We ran r²SCAN+rVV10 on LaAg2Cl5 [C2/c] and found that its electron band mass is 0.68 m0.

When TiNbSb [P4/nmm] is calculated with r²SCAN+SOC, the heat of formation is -0.36 eV per atom.